Calculated properties

With HSE06, we obtain for rhombohedral ordered Cd₀.₂₅Mg₀.₇₅S (space group R-3m, #166) a calculated band gap of 2.88 eV.
With HSE06, we obtain for orthorhombic NaBeVSe₃ (space group Cmcm, #63) a calculated band gap of 1.04 eV.